| Compound | Space group | Method | Remark | Result |
|---|---|---|---|---|
| Ca2ZnSb2 | Cmc2_1, No. 36 | HSE06 with spin–orbit coupling | - | intrinsic σ/τ along c at 300 K 9.1e-05 ×10¹⁸ per Ω m s; intrinsic σ/τ along c at 600 K 0.025 ×10¹⁸ per Ω m s; intrinsic σ/τ along c at 900 K 0.20 ×10¹⁸ per Ω m s |
| HfZr2Se6 | P-3m1, No. 164 | r2SCAN with spin–orbit coupling | The undoped crystal's own electrons and holes change the coefficient by 10 μV/K or more up to 10¹⁸ per cm³ at 600 K and up to 10¹⁹ at 900 K, and the second set's often at heavier doping and lower temperature too. Those values hang on the gap, and on giving electrons and holes the same relaxation time. r2SCAN usually makes a gap too narrow. HSE06 gives these bands a gap of 0.82 eV | intrinsic electrical conductivity divided by the relaxation time at 300 K 0.00021 ×10¹⁸ per Ω m s; intrinsic electrical conductivity divided by the relaxation time at 600 K 0.080 ×10¹⁸ per Ω m s; intrinsic electrical conductivity divided by the relaxation time at 900 K 0.75 ×10¹⁸ per Ω m s |
| BiRuSe | P21/c | r2SCAN with spin–orbit coupling | The undoped crystal's own electrons and holes change the coefficient by 10 μV/K or more up to 10¹⁹ per cm³ at 600 K and up to 10²⁰ at 900 K, and the second set's often at heavier doping and lower temperature too. Those values, of which some even have their sign reversed, hang on the gap, and on giving electrons and holes the same relaxation time. r2SCAN usually makes a gap too narrow. HSE06 gives these bands a gap of 0.80 eV | undoped σ/τ along the least conducting axis at 300 K 0.00042 ×10¹⁸ per Ω m s; undoped σ/τ along the least conducting axis at 600 K 0.094 ×10¹⁸ per Ω m s; undoped σ/τ along the least conducting axis at 900 K 0.71 ×10¹⁸ per Ω m s |
| LaY2In3Te6 | C2/m, No. 12 | HSE06 with spin–orbit coupling | - | undoped σ/τ along the least conducting axis at 300 K 0.0092 ×10¹⁸ per Ω m s; undoped σ/τ along the least conducting axis at 600 K 0.36 ×10¹⁸ per Ω m s; undoped σ/τ along the least conducting axis at 900 K 1.5 ×10¹⁸ per Ω m s |
| BiZnO3 | R3 | r2SCAN with spin–orbit coupling | The undoped crystal's own electrons and holes change the coefficient by 10 μV/K or more up to 10¹⁸ per cm³ at 600 K and up to 10¹⁹ at 900 K, and the second set's often at heavier doping and lower temperature too. Those values, of which some even have their sign reversed, hang on the gap, and on giving electrons and holes the same relaxation time. r2SCAN usually makes a gap too narrow. HSE06 gives these bands a gap of 1.46 eV | intrinsic electrical conductivity divided by the relaxation time at 600 K 0.0042 ×10¹⁸ per Ω m s; intrinsic electrical conductivity divided by the relaxation time at 900 K 0.095 ×10¹⁸ per Ω m s |
| ZnGeAsP | I2_12_12_1, No. 24 | r2SCAN with spin–orbit coupling | The undoped crystal's own electrons and holes change the coefficient by 10 μV/K or more up to 10¹⁸ per cm³ at 900 K, and the second set's often at heavier doping and lower temperature too. Those values hang on the gap, and on giving electrons and holes the same relaxation time. r2SCAN usually makes a gap too narrow. HSE06 gives these bands a gap of 1.60 eV | intrinsic electrical conductivity divided by the relaxation time at 600 K 0.00010 ×10¹⁸ per Ω m s; intrinsic electrical conductivity divided by the relaxation time at 900 K 0.0095 ×10¹⁸ per Ω m s |
| ScRuP | P-62m, No. 189 | r2SCAN with spin–orbit coupling | The undoped crystal's own electrons and holes change the coefficient by 10 μV/K or more up to 10²¹ per cm³ at 300 K, up to 10²¹ at 600 K and up to 10²¹ at 900 K, and the second set's often at heavier doping and lower temperature too. Those values, of which some even have their sign reversed, hang on the overlap, and on giving electrons and holes the same relaxation time. r2SCAN can close a real gap. HSE06 gives these bands no gap | intrinsic electrical conductivity divided by the relaxation time at 300 K 340 ×10¹⁸ per Ω m s; intrinsic electrical conductivity divided by the relaxation time at 600 K 340 ×10¹⁸ per Ω m s; intrinsic electrical conductivity divided by the relaxation time at 900 K 340 ×10¹⁸ per Ω m s |
| Sn3S4 | C2/m, No. 12 | HSE06 with spin–orbit coupling | - | intrinsic electrical conductivity divided by the relaxation time at 600 K 0.0035 ×10¹⁸ per Ω m s; intrinsic electrical conductivity divided by the relaxation time at 900 K 0.070 ×10¹⁸ per Ω m s |
| SrP3 | C2/m, No. 12 | r2SCAN with spin–orbit coupling | The undoped crystal's own electrons and holes change the coefficient by 10 μV/K or more up to 10¹⁸ per cm³ at 600 K and up to 10¹⁹ at 900 K, and the second set's often at heavier doping and lower temperature too. Those values, of which some even have their sign reversed, hang on the gap, and on giving electrons and holes the same relaxation time. r2SCAN usually makes a gap too narrow. HSE06 gives these bands a gap of 0.96 eV | intrinsic electrical conductivity divided by the relaxation time at 300 K 4e-05 ×10¹⁸ per Ω m s; intrinsic electrical conductivity divided by the relaxation time at 600 K 0.031 ×10¹⁸ per Ω m s; intrinsic electrical conductivity divided by the relaxation time at 900 K 0.36 ×10¹⁸ per Ω m s |
| AgTaS3 | Cmcm | r2SCAN with spin–orbit coupling | The undoped crystal's own electrons and holes change the coefficient by 10 μV/K or more up to 10¹⁹ per cm³ at 300 K, up to 10²⁰ at 600 K and up to 10²⁰ at 900 K, and the second set's often at heavier doping and lower temperature too. Those values hang on the gap, and on giving electrons and holes the same relaxation time. r2SCAN usually makes a gap too narrow. HSE06 gives these bands a gap of 0.41 eV | intrinsic σ/τ along c at 300 K 1.4 ×10¹⁸ per Ω m s; intrinsic σ/τ along c at 600 K 4.1 ×10¹⁸ per Ω m s; intrinsic σ/τ along c at 900 K 7.5 ×10¹⁸ per Ω m s |
| CdC6O4Cl2·3H2O | C2/c | r2SCAN with spin–orbit coupling | The undoped crystal's own electrons and holes change the coefficient by 10 μV/K or more up to 10¹⁸ per cm³ at 900 K, and the second set's often at heavier doping and lower temperature too. Those values hang on the gap, and on giving electrons and holes the same relaxation time. r2SCAN usually makes a gap too narrow. HSE06 gives these bands a gap of 2.11 eV; The holes are so heavy that they may hop rather than move in bands, which the calculation assumes | intrinsic conductivity normalised by the scattering time τ along the axis of highest σ at 900 K 0.0023 ×10¹⁸ per Ω m s; intrinsic conductivity per relaxation time σ/τ at 900 K along the second most conductive axis 0.0012 ×10¹⁸ per Ω m s; undoped σ/τ along the least conducting axis at 900 K 0.0011 ×10¹⁸ per Ω m s |
| CuPtAsS2 | Cmc2_1, No. 36 | r2SCAN with spin–orbit coupling | The undoped crystal's own electrons and holes change the coefficient by 10 μV/K or more up to 10²⁰ per cm³ at 300 K, up to 10²⁰ at 600 K and up to 10²¹ at 900 K, and the second set's often at heavier doping and lower temperature too. Those values, of which some even have their sign reversed, hang on the overlap, and on giving electrons and holes the same relaxation time. r2SCAN can close a real gap. HSE06 gives these bands a gap of 0.43 eV | ratio of a-axis electrical conductivity to relaxation time at 300 K without doping 7.3 ×10¹⁸ per Ω m s; ratio of a-axis electrical conductivity to relaxation time at 600 K without doping 11 ×10¹⁸ per Ω m s; ratio of a-axis electrical conductivity to relaxation time at 900 K without doping 17 ×10¹⁸ per Ω m s; intrinsic σ/τ along b at 300 K 3.9 ×10¹⁸ per Ω m s; intrinsic σ/τ along b at 600 K 5.9 ×10¹⁸ per Ω m s; intrinsic σ/τ along b at 900 K 9.0 ×10¹⁸ per Ω m s |